Computed values

With Meep, on r2SCAN, we obtain for Ti₂W₇Sn in P4/mmm a wire-grid polarization extinction ratio (PER) at 248 nm of 36.9 dB and a transmittance of the wire-grid polarizer at 248 nm of 48 %.
With r2SCAN+rVV10, we obtain for Tl₂SrCuCl₅ in Cmc2₁ a mean Bader atomic volume of thallium of 29.5 Å^3, a mean Bader atomic volume of strontium of 18.5 Å^3, a mean Bader atomic volume of copper of 14.9 Å^3 and a mean Bader atomic volume of chlorine of 30.5 Å^3.
With r2SCAN + SOC, we obtain for HgZnS2 in Pmn21 (remark: The undoped crystal's own electrons and holes change the coefficient by 10 μV/K or more up to 10¹⁸ per cm³ at 900 K, and the second set's often at heavier doping and lower temperature too. Those values hang on the gap, and on giving electrons and holes the same relaxation time. r2SCAN usually makes a gap too narrow. HSE06 gives these bands a gap of 1.48 eV) an undoped Seebeck coefficient at 600 K in the density-of-states scattering model of -697 μV K⁻¹ and an undoped Seebeck coefficient at 900 K in the density-of-states scattering model of -458 μV K⁻¹.
With r²SCAN, we obtain for La₃TaN₄ in Pmn2₁ a calculated band gap E_g of 0.00 eV.
With r²SCAN, we obtain for Li₈CdTl₃ in Cm an electronic density of states at the Fermi level N(E_F) of 0.32 per eV per atom.
Calculations on YGe₃(010)/NdHg(110) with r2SCAN+rVV10 yield a work per unit area to separate the interface into two free surfaces of 2.43 J/m^2 and a minimum interfacial distance of 2.76 Å.
Calculations on Na₂AgYCl₆ in R3 with r2SCAN+rVV10 yield a number of electrons in occupied 4d states per Ag atom of 9.9, a barycentre of the filled part of the Ag 4d band referenced to the valence band edge E_v of -1.26 eV, a number of electrons in occupied 4d states per Y atom of 1.6, a number of electrons in occupied 3p states per Cl atom of 5.6 and a barycentre of the filled part of the Cl 3p band referenced to the valence band edge E_v of -2.26 eV.
Calculations on Cr2TaSe6 in C2/m with r2SCAN+rVV10 yield a Cr-site V_zz of -1.54 ×10²¹ V/m², an EFG asymmetry parameter η at the Cr site of 0.76, an abs(C_Q) for Cr of 5.58 MHz, a highest NQR transition frequency for Cr of 3.04 MHz, a Ta-site V_zz of -15.0 ×10²¹ V/m² and an EFG asymmetry parameter η at the Ta site of 0.56.
Calculations on the Si–vacancy complex (Si_Hf–v_Hf) in hafnon (HfSiO₄) with HSE06 (remark: the host may rearrange around Si_Hf–v_Hf(+2); the host may rearrange around v_Hf(+2)) yield a pairing energy (Si_Hf× + v_Hf•• → (Si_Hf-v_Hf)••, isolated defects minus complex) of 1.90 eV.
With HSE06, we obtain for RuCuZn₂ in P4/mmm a lowest zone-center optical phonon frequency (negative if imaginary) of 119.3 1/cm.
Calculations on Ca₃Mg₆SbP₂As₃ in P31m with r2SCANh yield an enthalpy of mixing ΔH_mix from the P3m1 end members CaMg₂PAs and CaMg₂SbAs of 5.350 meV atom⁻¹.
Calculations on Ba₂CaTe₃(101̄1) surface in P3̄m1 (terminated by a half layer of Ca, with Te beneath, from the bulk band edges) with r2SCAN+rVV10 yield a surface ionization potential of 4.37 eV.
Calculations on TiVCr2N4 in Pmm2 (at 3 GPa) with mBEEF (remark: doubtful) yield a calculated band gap E_g of 0.00 eV.
With r2SCAN with independent particles and HSE06's gap, at 589 nm, we obtain for ZnGa₂GeN₄ in I4̄2m a birefringence Δn at 589 nm for a photon energy below the direct gap of 0.003 and a n at 589 nm (for ħω < direct E_g) of 2.30.
With r²SCAN, we obtain for InHfSbO₆ in P3̄1c a Pugh ratio (K/G) of 2.17, a longitudinal sound velocity of 6.00 km s⁻¹, a transverse wave speed c_T of 3.21 km s⁻¹, an average speed of sound of 3.58 km s⁻¹, a Debye temperature of 461 K and a κ_ph,min of 1.3 W m-1 K-1.
With r2SCAN+U, we obtain for CaCuF₄ in I4₁/a a mean Bader atomic volume of calcium of 11.1 Å^3, a mean Bader atomic volume of copper of 11.1 Å^3 and a mean Bader atomic volume of fluorine of 13.6 Å^3.